Computed values

* Cs3Ce2AgS6 in No. 12: r2SCAN+rVV10 first-neighbor distance r(Ce–S) 2.73 angstrom, first-neighbor distance r(Ag–S) 2.81 angstrom, first-neighbor distance r(Cs–S) 3.42 angstrom